Simulation summary

TlMgSiTe3 (P-31m) / r2SCAN+rVV10 / calculated density: 5.49 g/cm³ / energy relative to competing phases: 2 meV atom⁻¹ / cohesive energy per atom: 3.25 eV atom⁻¹
BiAsSb2S6 (#8) / rVV10 / bulk elastic modulus: 25 GPa
ordered Hg0.5Zn0.5S (#156) / DFT-PBE / directionally averaged hole effective mass (harmonic mean): 0.190 m₀ / shear modulus (VRH average): 21.53 GPa / Young's modulus (Voigt–Reuss–Hill average): 57.39 GPa / c11: 81.57 GPa / c12: 42.83 GPa
Eu3S2F4 (#139) / DFT-r2SCAN / maximum local magnetic moment: 6.38 μB / μ_0M: 1.44 T / unsigned degree of spin polarisation at E_F: 100 % / E(lowest non-FM order) − E(FM): 4 meV per magnetic atom